crystal; space group; theory; result
lanthanum yttrium phosphide LaYP2; R-3m; r²SCAN+rVV10; "E above hull 15 meV/atom; cohesive energy of the solid 5.75 eV/atom; D(E_F) 0.06 per eV per atom; band value of the electronic specific heat coefficient 0.52 mJ/(mol K²); ρ_calc 4.78 g/cm^3"
Pr2Ni7P4; Pmn21; r2SCAN meta-GGA; "E above hull 1 meV/atom; D(E_F) 0.53 per eV per atom; band value of the electronic specific heat coefficient 16.1 mJ/(mol K²); ρ_calc 7.38 g/cm^3"
K2NiMnS4; Fddd; r2SCAN meta-GGA; "E above hull 53 meV/atom; cohesive energy of the solid 3.64 eV/atom; D(E_F) 0.34 per eV per atom; band value of the electronic specific heat coefficient 6.48 mJ/(mol K²); ρ_calc 2.73 g/cm^3"
Zn4TeSe2S; I-42m; r2SCAN meta-GGA; "vibrational entropy at 50 K 36.8 J/(mol K); vibrational entropy at 100 K 104.0 J/(mol K); vibrational entropy at 200 K 211.2 J/(mol K); vibrational entropy at 298 K 284.8 J/(mol K); vibrational entropy at 600 K 419.2 J/(mol K); vibrational entropy at 1000 K 520.8 J/(mol K)"
NaEuPd2Sn4; Amm2; r2SCAN meta-GGA; "E above hull 0.0 meV/atom; cohesive energy of the solid 3.64 eV/atom; D(E_F) 0.43 per eV per atom; band value of the electronic specific heat coefficient 8.16 mJ/(mol K²); ρ_calc 7.67 g/cm^3; formation energy E_f calculated with spin–orbit coupling (SOC) -0.573 eV/atom"
hafnium gold carbide Hf7AuC5; Cmcm; r2SCAN meta-GGA; "E above hull 0.0 meV/atom; cohesive energy of the solid 7.59 eV/atom; D(E_F) 0.26 per eV per atom; band value of the electronic specific heat coefficient 7.9 mJ/(mol K²); ρ_calc 13.35 g/cm^3; formation energy E_f calculated with spin–orbit coupling (SOC) -0.985 eV/atom"
Sc2Sn3 intermetallic; Fdd2; r2SCAN meta-GGA; "E above hull 84 meV/atom; cohesive energy of the solid 4.05 eV/atom; D(E_F) 0.51 per eV per atom; band value of the electronic specific heat coefficient 6.00 mJ/(mol K²); ρ_calc 6.37 g/cm^3; formation energy E_f calculated with spin–orbit coupling (SOC) -0.477 eV/atom"
scandium molybdenum copper carbide Sc2Mo4Cu3C3; C2/c; r2SCAN meta-GGA; "E above hull 80 meV/atom; cohesive energy of the solid 5.65 eV/atom; D(E_F) 0.50 per eV per atom; band value of the electronic specific heat coefficient 14.0 mJ/(mol K²); ρ_calc 7.24 g/cm^3"
La2Rh2Au intermetallic; P4/mbm; PBEsol+DMFT; electronic specific-heat coefficient γ 8.105 mJ/(mol K²)
Ga4Mg7Ba2Rb2F24; Fd-3m; r²SCAN, quasi-harmonic to first order, at constant pressure, with the electrons' part, if any; heat capacity at constant pressure at 300 K (r2SCAN) 885 J/(mol K)
yttrium iron oxide YFeO4; I41/amd; r²SCAN+U; "vibrational entropy at 50 K 7.2 J/(mol K); vibrational entropy at 100 K 31.2 J/(mol K); vibrational entropy at 200 K 82.8 J/(mol K); vibrational entropy at 298 K 124.2 J/(mol K); vibrational entropy at 600 K 214.2 J/(mol K); vibrational entropy at 1000 K 286.8 J/(mol K)"
WAl5 intermetallic; P6322; r2SCAN meta-GGA; "vibrational entropy at 50 K 4.8 J/(mol K); vibrational entropy at 100 K 28.8 J/(mol K); vibrational entropy at 200 K 88.8 J/(mol K); vibrational entropy at 298 K 137.4 J/(mol K); vibrational entropy at 600 K 234.6 J/(mol K); vibrational entropy at 1000 K 309.6 J/(mol K)"